Calculated properties

AlCo2Cr (Fm-3m)
functional: r2SCAN
average net Bader charge per Co atom: -1.30 e
average net Bader charge per Cr atom: 0.65 e
average net Bader charge per Al atom: 1.95 e

C16H8F6O2 (P2_1/c)
functional: r2SCAN+rVV10
average net Bader charge per C atom: 0.29 e
average net Bader charge per H atom: 0.23 e
average net Bader charge per O atom: -1.23 e
average net Bader charge per F atom: -0.67 e

MgSn (Amm2)
functional: r2SCAN
average net Bader charge per Mg atom: 1.40 e
average net Bader charge per Sn atom: -1.40 e

Au6Si2Sr (P4/mmm)
functional: r2SCAN
average net Bader charge per Sr atom: 1.44 e
average net Bader charge per Au atom: -0.40 e
average net Bader charge per Si atom: 0.47 e

lithia (Li2O) (P4_2/mnm)
functional: r2SCAN
average net Bader charge per Li atom: 0.87 e
average net Bader charge per O atom: -1.75 e

GaPt2Sc2 (C2/c)
functional: r2SCAN
average net Bader charge per Sc atom: 1.64 e
average net Bader charge per Pt atom: -1.58 e
average net Bader charge per Ga atom: -0.13 e

Cu4PtY (F-43m)
functional: r2SCAN
average net Bader charge per Y atom: 1.72 e
average net Bader charge per Pt atom: -1.08 e
average net Bader charge per Cu atom: -0.16 e

Au4LaSc2Zn (R-3m)
functional: r2SCAN
average net Bader charge per La atom: 1.65 e
average net Bader charge per Sc atom: 1.64 e
average net Bader charge per Au atom: -1.30 e
average net Bader charge per Zn atom: 0.28 e

Co8Sc3Sn (P3m1)
functional: r2SCAN
average net Bader charge per Sc atom: 1.49 e
average net Bader charge per Co atom: -0.54 e
average net Bader charge per Sn atom: -0.14 e

Hf2IrN2 (I4/mmm)
functional: r2SCAN
average net Bader charge per Hf atom: 2.15 e
average net Bader charge per Ir atom: -0.76 e
average net Bader charge per N atom: -1.76 e

As2Hf3P2Ti (P3m1)
functional: r2SCAN
average net Bader charge per Hf atom: 1.73 e
average net Bader charge per Ti atom: 1.48 e
average net Bader charge per As atom: -1.46 e
average net Bader charge per P atom: -1.87 e

BiCaIn2 (I-4m2)
functional: r2SCAN+rVV10
average net Bader charge per Ca atom: 1.33 e
average net Bader charge per In atom: -0.26 e
average net Bader charge per Bi atom: -0.80 e

Hf2Ni9Y (R-3m)
functional: r2SCAN
average net Bader charge per Y atom: 1.67 e
average net Bader charge per Hf atom: 1.54 e
average net Bader charge per Ni atom: -0.53 e

Cs3S3Sc (C2/m)
functional: r2SCAN+rVV10
average net Bader charge per Cs atom: 0.79 e
average net Bader charge per Sc atom: 1.79 e
average net Bader charge per S atom: -1.39 e

F8GeNi2 (C2/m)
functional: r2SCAN+U
average net Bader charge per Ni atom: 1.53 e
average net Bader charge per Ge atom: 2.83 e
average net Bader charge per F atom: -0.74 e

CoRuIr2 (I4/mmm)
functional: r2SCAN
average net Bader charge per Co atom: 0.47 e
average net Bader charge per Ru atom: 0.24 e
average net Bader charge per Ir atom: -0.35 e

AsBePSi (Cc)
functional: r2SCAN
average net Bader charge per Be atom: 1.59 e
average net Bader charge per Si atom: 1.78 e
average net Bader charge per As atom: -1.49 e
average net Bader charge per P atom: -1.88 e

Mg7NiO16Si4 (P-1)
functional: r2SCAN+U
average net Bader charge per Mg atom: 1.77 e
average net Bader charge per Ni atom: 1.32 e
average net Bader charge per Si atom: 3.30 e
average net Bader charge per O atom: -1.68 e

HfMn6Ta5 (Cmmm)
functional: r2SCAN
average net Bader charge per Hf atom: 1.27 e
average net Bader charge per Ta atom: 0.69 e
average net Bader charge per Mn atom: -0.79 e

AgBr6K2Mo (R-3m)
functional: r2SCAN+U+rVV10
average net Bader charge per K atom: 0.89 e
average net Bader charge per Ag atom: 0.54 e
average net Bader charge per Mo atom: 1.51 e
average net Bader charge per Br atom: -0.64 e

RbTe2F9 (P-1)
functional: r2SCAN+rVV10
average net Bader charge per Rb atom: 0.94 e
average net Bader charge per Te atom: 2.79 e
average net Bader charge per F atom: -0.72 e

ordered CdI0.5Br1.5 (C2/m)
functional: r2SCAN+rVV10
average net Bader charge per Cd atom: 1.03 e
average net Bader charge per I atom: -0.41 e
average net Bader charge per Br atom: -0.55 e

AsSe3SnTl (P2_1/m)
functional: r2SCAN+rVV10
average net Bader charge per Tl atom: 0.54 e
average net Bader charge per Sn atom: 0.88 e
average net Bader charge per As atom: 0.64 e
average net Bader charge per Se atom: -0.69 e

Ca3FeMgNaO14Si4 (P1)
functional: r2SCAN+U
average net Bader charge per Na atom: 0.90 e
average net Bader charge per Ca atom: 1.66 e
average net Bader charge per Mg atom: 1.75 e
average net Bader charge per Fe atom: 1.90 e
average net Bader charge per Si atom: 3.30 e
average net Bader charge per O atom: -1.62 e

Pt12Y3Zr (P4/mmm)
functional: r2SCAN
average net Bader charge per Y atom: 1.80 e
average net Bader charge per Zr atom: 1.96 e
average net Bader charge per Pt atom: -0.61 e

AgCaGa (C2/m)
functional: r2SCAN
average net Bader charge per Ca atom: 1.39 e
average net Bader charge per Ag atom: -0.83 e
average net Bader charge per Ga atom: -0.56 e

Co2Mg11 (I-43m)
functional: r2SCAN
average net Bader charge per Mg atom: 1.13 e
average net Bader charge per Co atom: -6.05 e

N2ScTi2 (Immm)
functional: r2SCAN
average net Bader charge per Sc atom: 1.55 e
average net Bader charge per Ti atom: 1.20 e
average net Bader charge per N atom: -1.97 e

Ag3Au2Zn9 (C2/m)
functional: r2SCAN
average net Bader charge per Ag atom: -0.14 e
average net Bader charge per Au atom: -0.75 e
average net Bader charge per Zn atom: 0.21 e

AgAuLaPd (R3m)
functional: r2SCAN
average net Bader charge per La atom: 1.67 e
average net Bader charge per Pd atom: -0.67 e
average net Bader charge per Ag atom: -0.13 e
average net Bader charge per Au atom: -0.86 e

CKO (I4/mmm)
functional: r2SCAN
average net Bader charge per K atom: 0.85 e
average net Bader charge per C atom: 0.46 e
average net Bader charge per O atom: -1.32 e

Ge2LaPtRu (P4/nmm)
functional: r2SCAN
average net Bader charge per La atom: 1.64 e
average net Bader charge per Ru atom: -0.61 e
average net Bader charge per Pt atom: -1.29 e
average net Bader charge per Ge atom: 0.13 e